Simulation summary

According to r2SCAN meta-GGA, Nd2HgO4 (C2/m, monoclinic) (evaluated at temperature T = 600 K) has a third-order force as a percentage of the second-order force for classical thermal displacements of 23, a Γ_4ph as a percentage of Γ_total for heat-carrying phonons of 9 and a percentage contribution of tunneling to thermal conductivity of 13.
According to r2SCAN meta-GGA, In4GeS4 (Pa-3, cubic) (evaluated at temperature T = 600 K) has a third-order force as a percentage of the second-order force for classical thermal displacements of 27, a Γ_4ph as a percentage of Γ_total for heat-carrying phonons of 11 and a percentage contribution of tunneling to thermal conductivity of 11.
At the r2SCAN meta-GGA level, Rb3GaO3 (C2/m, monoclinic) (evaluated at temperature T = 300 K) shows a third-order force as a percentage of the second-order force for classical thermal displacements of 21, a Γ_4ph as a percentage of Γ_total for heat-carrying phonons of 17 and a percentage contribution of tunneling to thermal conductivity of 25.
At the r2SCAN meta-GGA level, Ca2LaNbO6 (Pc, monoclinic) (evaluated at temperature T = 300 K) shows a third-order force as a percentage of the second-order force for classical thermal displacements of 15, a Γ_4ph as a percentage of Γ_total for heat-carrying phonons of 19 and a percentage contribution of tunneling to thermal conductivity of 40.
At the r2SCAN+rVV10 level, YBiTe3 (R3m) (at 600 K) shows a third-order force as a percentage of the second-order force for classical thermal displacements of 28, a Γ_4ph as a percentage of Γ_total for heat-carrying phonons of 12 and a percentage contribution of tunneling to thermal conductivity of 6.
According to r2SCAN meta-GGA, Ba2La4CuPtO10 (Cmmm, orthorhombic) (evaluated at temperature T = 300 K) has a third-order force as a percentage of the second-order force for classical thermal displacements of 15, a Γ_4ph as a percentage of Γ_total for heat-carrying phonons of 11 and a percentage contribution of tunneling to thermal conductivity of 20.
According to r2SCAN meta-GGA, beryllium selenide (P42/mnm, tetragonal) (evaluated at temperature T = 600 K) has a third-order force as a percentage of the second-order force for classical thermal displacements of 25, a Γ_4ph as a percentage of Γ_total for heat-carrying phonons of 13 and a percentage contribution of tunneling to thermal conductivity of 1.
At the r2SCAN meta-GGA level, Ca2TaN3 (Cmc21, orthorhombic) (evaluated at temperature T = 300 K) shows a third-order force as a percentage of the second-order force for classical thermal displacements of 14, a Γ_4ph as a percentage of Γ_total for heat-carrying phonons of 3 and a percentage contribution of tunneling to thermal conductivity of 1.